Task: estimate the RPBE result for the bismuth iron oxide Bi2Fe4O9 [Pbam].
Answer: volume of the conventional unit cell 437.7 Å³ and number of formula units Z 2

Q: What does r2SCAN give for La2Fe5Ni12 [P63/mmc]?
A: The volume of the unit cell is 503.5 Å³ and the number of atoms in the cell is 38.

Q: What does r²SCAN+rVV10 give for BiSb2Se5 [C2/m]?
A: The cell volume (Z = 4) is 908.8 Å³ and the volume per atom is 28.40 Å³.

Q: What does HSE06 give for the zirconium titanium lead nitride ZrTiPbN2 [Cmcm]?
A: The cell volume is 351.7 Å³ and the number of formula units Z is 4.

Q: What does SCAN+rVV10 give for intermetallic Hf2NbBi [P4/mmm]?
A: The unit-cell volume (Z = 1) is 83.38 Å³.

Task: estimate the PBE result for Sn2HgSeTe2 [P3m1].
Answer: volume of the conventional unit cell (6 atoms) 181.0 Å³

Q: What does PET-OMAD-S (machine-learned potential) give for Cd6SSe2Te3 [C2]?
A: The unit cell volume (Z = 2) is 581.5 Å³.

Q: What does PBEsol give for intermetallic Ni2AuAg [Fm-3m]?
A: The unit-cell volume is 216.2 Å³ and the number of formula units Z is 4.

Q: What does LDA give for CuAgO [Cmme] (remark: doubtful: it relaxed to a cell whose proportions differ from the given one's by over 8%)?
A: The cell volume V is 168.0 Å³, the number of formula units Z is 4 and the volume per atom is 14.00 Å³.

Q: What does r2SCAN give for intermetallic YCr [P4/nmm]?
A: The cell volume (Z = 2) is 97.28 Å³.

Task: estimate the BLYP result for ScRhH6 [R-3m].
Answer: unit cell volume (hexagonal axes, Z = 3) 186.1 Å³

Q: What does r2SCAN give for beta-Sr2SiO4 [P2_1/c]?
A: The unit cell volume is 391.4 Å³, the number of atoms in the cell is 28 and the volume per atom is 13.98 Å³.